1. Y3Pt2Au (P4/mmm): r²SCAN CIELAB lightness L* 71, a* 7, b* (CIELAB color) 15, CIELAB chroma C* 16
2. orthorhombic Mg1 O2 Pt1 (Cmmm, orthorhombic): r²SCAN CIELAB lightness L* 76, a* 4, b* (CIELAB color) 15, CIELAB chroma C* 16
3. rhombohedral Au6 Ba2 Cu1 Si1 (R-3m, rhombohedral): r²SCAN CIELAB lightness L* 75, a* 1, b* (CIELAB color) -1, CIELAB chroma C* 2
4. rhombohedral Ga2 Mg2 Sr1 Zn2 (R-3m, rhombohedral): r²SCAN CIELAB lightness L* 80, a* -4, b* (CIELAB color) -4, CIELAB chroma C* 5
5. monoclinic La6 P2 Sb1 Te3 (C2/m, monoclinic): r²SCAN+rVV10 CIELAB lightness L* 59, a* -2, b* (CIELAB color) -5, CIELAB chroma C* 5
6. monoclinic Cu1 Pt3 Ta1 (C2/c, monoclinic): r²SCAN CIELAB lightness L* 79, a* -1, b* (CIELAB color) 3, CIELAB chroma C* 3
7. tetragonal Pd6 S1 Sn1 Te1 (I4mm, tetragonal): r²SCAN CIELAB lightness L* 82, a* 3, b* (CIELAB color) 1, CIELAB chroma C* 3
8. Mg4In2Sn3 (P-1): r²SCAN CIELAB lightness L* 93, a* 0.00, b* (CIELAB color) 0.00, CIELAB chroma C* 0.00
9. tetragonal Al3 Ni4 Si1 (P4/mmm, tetragonal): r²SCAN CIELAB lightness L* 72, a* -3, b* (CIELAB color) -5, CIELAB chroma C* 6
10. Mg2Au4Al3 (Cmce): r²SCAN CIELAB lightness L* 83, a* 5, b* (CIELAB color) 3, CIELAB chroma C* 6
11. Yb2In3Ga (P3m1): r²SCAN CIELAB lightness L* 85, a* -3, b* (CIELAB color) 4, CIELAB chroma C* 5
12. hexagonal Fe1 Nb2 V3 (P63/mmc, hexagonal): r²SCAN CIELAB lightness L* 82, a* 0.00, b* (CIELAB color) 2, CIELAB chroma C* 2
13. orthorhombic Ga4 Sn4 Sr3 (Immm, orthorhombic): r²SCAN CIELAB lightness L* 77, a* -1, b* (CIELAB color) -3, CIELAB chroma C* 3
14. monoclinic Ag6 Al5 Zn1 (C2/m, monoclinic): r²SCAN CIELAB lightness L* 87, a* 0.00, b* (CIELAB color) -2, CIELAB chroma C* 2
15. orthorhombic B2 V4 Zr1 (Cmmm, orthorhombic): r²SCAN CIELAB lightness L* 78, a* -1, b* (CIELAB color) -1, CIELAB chroma C* 1
16. tetragonal Ba2 Ga1 Pd3 Sn4 (P-4m2, tetragonal): r²SCAN CIELAB lightness L* 80, a* 1, b* (CIELAB color) 17, CIELAB chroma C* 17
17. tetragonal Mo1 Ti2 Zn1 (P4/mmm, tetragonal): r²SCAN CIELAB lightness L* 81, a* -1, b* (CIELAB color) 0.00, CIELAB chroma C* 1
18. cubic ordered Sr0.5Ca0.5Al2 (F-43m, cubic): r²SCAN CIELAB lightness L* 79, a* 8, b* (CIELAB color) -6, CIELAB chroma C* 10
19. monoclinic Ir2 La1 Mg3 (C2/m, monoclinic): r²SCAN CIELAB lightness L* 80, a* 2, b* (CIELAB color) 2, CIELAB chroma C* 3
20. CaMg4In5 (P4/mmm): r²SCAN CIELAB lightness L* 89, a* 1, b* (CIELAB color) 1, CIELAB chroma C* 2
21. rhombohedral Ca1 Mg2 Pd4 Sc1 (R-3m, rhombohedral): r²SCAN CIELAB lightness L* 78, a* -1, b* (CIELAB color) 6, CIELAB chroma C* 6
22. orthorhombic Al5 Mg1 Sc2 (Amm2, orthorhombic): r²SCAN CIELAB lightness L* 82, a* -1, b* (CIELAB color) 1, CIELAB chroma C* 2
23. YAu4In (Cmmm): r²SCAN CIELAB lightness L* 82, a* -1, b* (CIELAB color) 3, CIELAB chroma C* 4
24. orthorhombic Al2 Cu1 Mo1 (Cmmm, orthorhombic): r²SCAN CIELAB lightness L* 78, a* -2, b* (CIELAB color) 2, CIELAB chroma C* 3
25. tetragonal Au1 Ca2 Pd4 Sn3 (P-4m2, tetragonal): r²SCAN CIELAB lightness L* 82, a* 5, b* (CIELAB color) 13, CIELAB chroma C* 14
26. orthorhombic ordered Hf0.5Zr0.5Ir (Cmcm, orthorhombic): r²SCAN CIELAB lightness L* 76, a* 0.00, b* (CIELAB color) 4, CIELAB chroma C* 4
27. monoclinic Ga2 Ru1 Y1 (P21/m, monoclinic): r²SCAN CIELAB lightness L* 77, a* 1, b* (CIELAB color) 4, CIELAB chroma C* 4
28. K2NiF4-type Sr2FeO4: r²SCAN+U CIELAB lightness L* 50, a* -3, b* (CIELAB color) -10, CIELAB chroma C* 10
29. orthorhombic Au1 Ca1 Ge2 (Cmcm, orthorhombic): r²SCAN CIELAB lightness L* 71, a* 8, b* (CIELAB color) -2, CIELAB chroma C* 9
30. orthorhombic Am2 Ce1 N3 (Immm, orthorhombic): r²SCAN CIELAB lightness L* 58, a* 0.00, b* (CIELAB color) -9, CIELAB chroma C* 9
31. tetragonal Pt1 Rh2 Ta1 (P4/mmm, tetragonal): r²SCAN CIELAB lightness L* 82, a* 0.00, b* (CIELAB color) 1, CIELAB chroma C* 1
32. La3Pt7Cu2 (R-3m): r²SCAN CIELAB lightness L* 80, a* -1, b* (CIELAB color) 3, CIELAB chroma C* 3